Calculated properties

r²SCAN run on Al5CuY (space group P4/mmm) finished: unit-cell volume = 124.0 Å³, number of formula units Z = 1
r²SCAN run on Ce2Ni2Sn7As9 (space group P-3m1) finished: unit-cell volume (Z = 1) = 471.0 Å³, volume per atom = 23.55 Å³
PBE+U run on VMn2O5 (space group C2/c) finished: volume of the unit cell (Z = 4) = 412.8 Å³
HSE06 run on Rb2Cu2Mn2TeS3 (space group C2) (remark: not the ground state) finished: cell volume V = 490.4 Å³, number of formula units Z = 2, volume per atom = 24.52 Å³
r2SCAN+rVV10 run on Sb3Se4 (space group C2/m) finished: unit cell volume = 386.8 Å³, number of formula units Z = 2
LDA run on SrKGeO3F (space group P-6m2) finished: volume of the conventional unit cell = 124.3 Å³, number of atoms in the cell = 7, volume per atom = 17.76 Å³
MACE-MPA-0+D3(BJ) (machine-learned potential) run on Hg4ZnTe5 (space group Imm2) finished: unit cell volume = 677.0 Å³, number of formula units Z = 2
WC run on rock-salt cesium hydride finished: volume of the unit cell = 246.2 Å³, number of formula units Z = 4
r²SCAN run on NbSnBaRbO6 (space group F-43m) finished: cell volume (40 atoms) = 546.4 Å³
SCAN+rVV10 run on RbMgSbI6 (space group P312) finished: unit cell volume (9 atoms) = 396.8 Å³
r2SCAN+D3(BJ) run on CdCN2 (space group R-3m) finished: cell volume (hexagonal axes) = 156.7 Å³, number of formula units Z = 3
r²SCAN run on Co2MgP2 (space group I4/mmm) finished: unit cell volume (Z = 2) = 127.1 Å³
r²SCAN run on AlCr2MoC2 (space group P63/mmc) finished: unit cell volume (12 atoms) = 138.1 Å³
MACE-MPA-0 (machine-learned potential) run on YAlO3 (space group Imma) finished: cell volume (20 atoms) = 208.4 Å³
HSE06 run on LuYO4 (space group Cm) finished: cell volume (12 atoms) = 150.1 Å³, volume per atom = 12.51 Å³
PET-MAD-S 1.6 (machine-learned potential) run on TaAsTe (space group Immm) finished: unit cell volume = 252.1 Å³, number of formula units Z = 4